Simulation summary

1T-GeI2, carriers: electrons / a thermal average over PBEsol's bands (fitted to HSE06's, with spin-orbit coupling) / n-type conductivity effective mass from HSE06 bands: 0.319 m₀
In4Se3S [R3m], +1% uniaxial strain along [11-20] / HSE06+D3(BJ) / calculated band gap: 1.18 eV
amorphous Si95Al5 oxynitride with 23% N / r2SCAN (remark: a learned potential made the glass) / calculated electronic gap counting tail states: 4.045 eV
SrVO(PO4) [C2/c], at 600 K / r2SCAN+U / phonon thermal conductivity along the a axis: 2.3 W m-1 K-1 / b-axis lattice thermal conductivity: 2.0 W m-1 K-1 / lattice thermal conductivity along the c axis: 2.5 W m-1 K-1
Ag4Pb [R-3m] / MACE-MPA-0 (machine-learned potential) / frequency of the lowest Γ-point optical mode (negative values denote imaginary frequencies): 22.37 cm-1
Tl3Cd2SnF9 [P-3m1] / r2SCAN / number of 5s electrons per tin atom in filled states: 1.8 / Sn 5s-band center vs. VBM (occupied states): -3.28 eV / number of 5p electrons per tin atom in filled states: 0.7 / Sn 5p-band center vs. VBM (occupied states): -5.06 eV / number of 2p electrons per fluorine atom in filled states: 5.7 / F 2p-band center vs. VBM (occupied states): -4.19 eV
AgGeSbO5 [C2/c] / r2SCAN + spin-orbit coupling (remark: The undoped crystal's own electrons and holes change the coefficient by 10 μV/K or more up to 10¹⁸ per cm³ at 600 K and up to 10²⁰ at 900 K, and the second set's often at heavier doping and lower temperature too. Those values, of which some even have their sign reversed, hang on the gap, and on giving electrons and holes the same relaxation time. r2SCAN usually makes a gap too narrow. HSE06 gives these bands a gap of 2.05 eV; The holes are so heavy that they may hop rather than move in bands, which the calculation assumes) / intrinsic S at T = 600 K (DOS scattering model): -644 μV K⁻¹ / intrinsic S at T = 900 K (DOS scattering model): -411 μV K⁻¹
Zr3Fe2Cu [Cmmm] / EAM (force field) (remark: without LO-TO splitting) / highest-frequency Γ mode without LO–TO splitting: 263 cm-1
Sr2Pt4InAl3 [P-4m2] / r2SCAN / ΔEf: -0.99 eV/atom
BaLa3Mn4O12 [Im-3m] / r2SCAN+U / local magnetic moment on Mn: 3.30 μ_B
CaRh2Ga9 [P6/mmm] / r2SCAN / K0: 84 GPa
SrMg2Sb2(0001) on top of AgBr(111) / r2SCAN+rVV10 / W_sep: 0.98 J/m^2 / minimum distance across the interface d_min: 2.66 Å / interface dipole Δ: -1.03 eV
Mg2GaSbN4 [Pmn21] / LDA / conduction-band effective mass: 0.17 m₀
Ba2LaIrO6 [Fm-3m] / r2SCAN / d ln μ/d ln V of the magnetic moment μ: 0.07 / incompressibility K: 138 GPa
a-In-Si-Sn-Mg-O (cation ratio In:Si:Sn:Mg = 41:24:23:12) / r2SCAN+rVV10 (remark: a learned potential made the glass) / constant-volume specific heat (harmonic approximation, 500 K): 0.524 J/(g K) / constant-volume specific heat (harmonic approximation, 600 K): 0.544 J/(g K)
RaBi6O4(PO4)4 [P-1] / r2SCAN / calculated minimum direct band gap with spin-orbit coupling: 3.61 eV
AcCdCr2O8 [I-4m2] / HSE06 / calculated min. direct gap: 1.81 eV
ScMnRu [Imma] / r2SCAN + spin-orbit coupling / magnetic anisotropy constant K: 1.72 MJ/m³ / anisotropy energy E_ani: 0.52 meV per magnetic atom
RbK3Pt2As2 [Pm] / r2SCAN+rVV10 / platinum 5d density of states at the Fermi energy per eV per platinum atom: 0.39 / arsenic 4s density of states at the Fermi energy per eV per arsenic atom: 0.001 / arsenic 4p density of states at the Fermi energy per eV per arsenic atom: 0.57
BaAl2O4 [P2_12_12_1], (010) surface plane, Ba2O2 termination above 2 Al, from the bulk band edges / HSE06 / surface ionisation energy: 5.94 eV
La3YRh8 [R3m] / r2SCAN / volume: 18.4 Å³/atom
a-ZrSiO4, Na_{i}, mean of the individual site values / r2SCAN (remark: the same calculation in HSE06 failed its lab check; a learned potential made the glass) / donor level (0/+) above Ev: 3.89 eV
LuMn6Sn6 [P6/mmm] / r2SCAN / unsigned on-site spin magnetic moment (Mn, w/ SOC): 3.55 μ_B
Hf3TaN [Pmn2_1] / r2SCAN / interband imaginary permittivity ε″ at 3 eV: 14 / interband imaginary permittivity ε″ at 5 eV: 7.3